Computed values

SevenNet-0 (machine-learned potential) gives YRhAgZn in F-43m a unit cell volume (16 atoms) of 296.4 Å³ and a volume per atom of 18.52 Å³. PBE+U predicts that Y<sub>3</sub>VO<sub>6</sub> in Cmc2<sub>1</sub> has a unit cell volume of 548.0 Å³ and a number of formula units Z of 4. DFT-LDA predicts that AlB<sub>5</sub>P<sub>6</sub> in Amm2 has a unit cell volume of 392.6 Å³ and a number of atoms in the cell of 24. DFT (PBEsol) predicts that GeScSbSe<sub>4</sub> in I-4m2 has a unit cell volume (14 atoms) of 339.5 Å³ and a volume per atom of 24.25 Å³.